{"formula": "rhombohedral Fe3Pt", "sg": "R-3m", "xc": "HSE06", "volume of the conventional unit cell (hexagonal axes) [Å³]": 162.1, "number of atoms in the cell": 12, "volume per atom [Å³]": 13.51}
{"formula": "tetragonal GeSiO4", "sg": "I-4", "xc": "r2SCAN", "volume of the unit cell [Å³]": 183.2, "number of formula units Z": 2}
{"formula": "Ge4SnSiN8", "sg": "I-4", "xc": "PET-MAD-S 1.6 (machine-learned potential)", "unit-cell volume [Å³]": 324.1, "number of formula units Z": 2}
{"formula": "monoclinic BiAuPbSe3", "sg": "P2_1/m", "xc": "PET-OMat-S (machine-learned potential)", "volume of the conventional unit cell (Z = 2) [Å³]": 347.2}
{"formula": "trigonal In3As2", "sg": "P-3m1", "xc": "PBEsol", "volume of the unit cell (Z = 1) [Å³]": 126.6}
{"formula": "cubic ZrRb2Br6", "sg": "Fm-3m", "xc": "r2SCAN", "unit-cell volume (Z = 4) [Å³]": 1249}
{"formula": "rhombohedral Ba2EuAs2O8", "sg": "R-3m", "xc": "r2SCAN", "unit cell volume (hexagonal axes, Z = 3) [Å³]": 596.3, "volume per atom [Å³]": 15.29}
{"formula": "Cd2Zn3O5", "sg": "Imm2", "xc": "AM05", "cell volume V (20 atoms) [Å³]": 268.6}
{"formula": "VRhAs", "sg": "Pnma", "xc": "r2SCAN", "unit-cell volume [Å³]": 176.3, "number of formula units Z": 4}
{"formula": "orthorhombic CBi2", "sg": "Fmmm", "xc": "r2SCAN+rVV10", "cell volume [Å³]": 722.9, "number of formula units Z": 8}
{"formula": "orthorhombic VMg2BiO6", "sg": "Pnma", "xc": "r2SCAN+D3", "unit cell volume [Å³]": 520.4, "number of atoms in the cell": 40}
{"formula": "rhombohedral Ir9LaCa2", "sg": "R-3m", "xc": "r2SCAN", "unit cell volume (hexagonal axes) [Å³]": 642.6, "number of atoms in the cell": 36}
{"formula": "WMoSe3Te", "sg": "P3m1", "xc": "rev-vdW-DF2", "unit cell volume [Å³]": 130.0, "number of atoms in the cell": 6}
{"formula": "MgSnSb2", "sg": "I-42d", "xc": "HSE06", "unit cell volume (16 atoms) [Å³]": 554.2}
{"formula": "orthorhombic Sn2Pb2Se2STe", "sg": "Amm2", "xc": "r2SCAN+rVV10+SOC", "cell volume [Å³]": 448.6, "number of atoms in the cell": 16}
{"formula": "tetragonal Ga2AgKS4", "sg": "I-42m", "xc": "r2SCAN", "cell volume (16 atoms) [Å³]": 380.9, "volume per atom [Å³]": 23.81}
{"formula": "orthorhombic MgSrCa2", "sg": "Cmmm", "xc": "SG4", "cell volume V (8 atoms) [Å³]": 312.5, "volume per atom [Å³]": 39.06}
{"formula": "monoclinic Al2Ag4La3", "sg": "C2/m", "xc": "r2SCAN", "cell volume [Å³]": 440.6, "number of atoms in the cell": 18}
{"formula": "Mo5CrN6", "sg": "C2/m", "xc": "r2SCAN", "conventional cell volume [Å³]": 237.4, "number of formula units Z": 2}
{"formula": "tetragonal Sr3SiO5", "sg": "P4/ncc", "xc": "r2SCAN", "cell volume V [Å³]": 522.0, "number of formula units Z": 4, "volume per atom [Å³]": 14.50}
{"formula": "tetragonal Rh2CaP2", "sg": "I4/mmm", "xc": "PBE", "unit-cell volume (10 atoms) [Å³]": 160.4}
{"formula": "B1 YN", "xc": "PBE", "unit cell volume (Z = 4) [Å³]": 118.0, "volume per atom [Å³]": 14.75}
{"formula": "SbNb2AsO10", "sg": "Pm", "xc": "r2SCAN", "conventional cell volume (14 atoms) [Å³]": 181.6}
{"formula": "Ti2RhCu2Ge2Si2", "sg": "Pmmn", "xc": "r2SCAN", "unit-cell volume (36 atoms) [Å³]": 538.2}
{"formula": "cubic TiZrBa2O6", "sg": "Fm-3m", "xc": "PET-OMAD-S (machine-learned potential)", "volume of the unit cell [Å³]": 541.2, "number of atoms in the cell": 40}
{"formula": "rhombohedral WCa3O6", "sg": "R3", "xc": "r2SCAN+rVV10", "cell volume (hexagonal axes) [Å³]": 395.1, "number of formula units Z": 3}
{"formula": "MgCd2Hg3S6", "sg": "P3m1", "xc": "PBEsol", "volume of the unit cell [Å³]": 297.2, "number of formula units Z": 1}
{"formula": "trigonal Sn2Cs3Br9", "sg": "P3m1", "xc": "r2SCAN+rVV10", "volume of the unit cell (Z = 1) [Å³]": 502.3}
{"formula": "rhombohedral CdPd3", "sg": "R-3m", "xc": "r2SCAN", "cell volume V (hexagonal axes) [Å³]": 190.3, "number of atoms in the cell": 12}
{"formula": "hexagonal Os2B3", "sg": "P6_3/mmc", "xc": "MACE-MPA-0 (machine-learned potential)", "volume of the conventional unit cell (Z = 2) [Å³]": 94.64}
{"formula": "cubic BeLi2F4", "sg": "Fd-3m", "xc": "r2SCAN+rVV10", "unit cell volume (Z = 8) [Å³]": 455.3}
{"formula": "TaVFe", "sg": "Imma", "xc": "HISS", "remark": "doubtful: it relaxed to a cell whose proportions differ from the given one's by over 8%", "unit cell volume (12 atoms) [Å³]": 161.3, "volume per atom [Å³]": 13.44}